Task: estimate the r2SCAN+rVV10 result for C2H4N2O4 (space group P-1).
Answer: bulk over shear modulus 2.43, longitudinal sound speed 3.72 km/s, transverse sound speed 1.92 km/s, mean sound speed 2.15 km/s, Debye temperature 304 K and minimum lattice thermal conductivity 0.95 W/(m K)